First-principles data

| Formula | Space group | System | Functional | Result |
|---|---|---|---|---|
| lutetium iron antimonide (Lu₃FeSb) | Pm-3m, cubic | - | HSEsol | lowest optical phonon frequency at Γ (imaginary shown as negative) 60.31 1/cm |
| beryllium zinc selenide (Be₄ZnSe₅) | I-4m2, tetragonal | - | DFT-PBEsol | lowest optical phonon frequency at Γ (imaginary shown as negative) 68.01 1/cm; mean electronic dielectric constant ε∞ 6.347; long-wavelength refractive index n∞ averaged over polarisation directions 2.519; ne − no 0.013 |
| calcium tin arsenide (Ca₄SnAs) | P4/mmm, tetragonal | - | BEEF-vdW | lowest optical phonon frequency at Γ (imaginary shown as negative) 80.73 1/cm |
| Y2S2Se | Immm | +2.25% shear strain between [010] and [100] | DFT-r2SCAN | lowest optical phonon frequency at Γ (imaginary shown as negative) 65.31 1/cm |
| ZrPd₃ intermetallic | I4/mmm, tetragonal | - | PET-OMAD-S (machine-learned potential) | lowest optical phonon frequency at Γ (imaginary shown as negative) 133.5 1/cm |
| CoNi₃In₄ intermetallic | Im-3m, cubic | - | MACE-MPA-0 (machine-learned potential) | lowest optical phonon frequency at Γ (imaginary shown as negative) 59.37 1/cm |
| B₃N₂P | I-4m2, tetragonal | +4.5% uniaxial strain along [100], other dimensions held | DFT-PBEsol | lowest optical phonon frequency at Γ (imaginary shown as negative) 336.5 1/cm |
| RbHS (rubidium hydrosulfide) | Cmcm, orthorhombic | +1% biaxial strain in the (001) plane | r2SCAN+D3(BJ) | lowest optical phonon frequency at Γ (imaginary shown as negative) 50.69 1/cm; mean electronic dielectric constant ε∞ 2.732; long-wavelength refractive index n∞ averaged over polarisation directions 1.653 |
| In₂GaBP₄ | Pmm2, orthorhombic | - | DFT-r2SCAN | lowest optical phonon frequency at Γ (imaginary shown as negative) 70.37 1/cm; average lattice thermal conductivity at 300 K 16.73 W/(m·K); directionally averaged lattice thermal conductivity at 300 K without isotope scattering 16.94 W/(m·K) |
| calcium silver zinc silicide (CaAgZnSi₂) | I-4m2, tetragonal | +3% biaxial strain in the (001) plane, other dimensions held | DFT (LDA) | lowest optical phonon frequency at Γ (imaginary shown as negative) 60.46 1/cm |
| Ca3MgO4 | Cmmm | -0.8% uniaxial strain along [001] | DFT-r2SCAN | lowest optical phonon frequency at Γ (imaginary shown as negative) 146.4 1/cm; mean electronic dielectric constant ε∞ 3.479; long-wavelength refractive index n∞ averaged over polarisation directions 1.865 |
| MgHgGe₂As₄ | I-4, tetragonal | +2.4% uniaxial strain along [001], other dimensions held | DFT-r2SCAN | lowest optical phonon frequency at Γ (imaginary shown as negative) 43.73 1/cm |
| GaB₃As₃P | P3m1, trigonal | - | DFT-HSE06 | lowest optical phonon frequency at Γ (imaginary shown as negative) 70.54 1/cm |
| LuScSe2BrCl | Pmm2 | - | rVV10 | lowest optical phonon frequency at Γ (imaginary shown as negative) 56.15 1/cm |
| nickel tungsten fluoride (NiWF₆) | R-3, rhombohedral | - | SevenNet-l3i5 (machine-learned potential) | lowest optical phonon frequency at Γ (imaginary shown as negative) 106.8 1/cm |
| CdZn₂S₂Se | C222, orthorhombic | +1.5% biaxial strain in the (001) plane, other dimensions held | PET-MAD-S 1.6 (machine-learned potential) | lowest optical phonon frequency at Γ (imaginary shown as negative) 38.09 1/cm |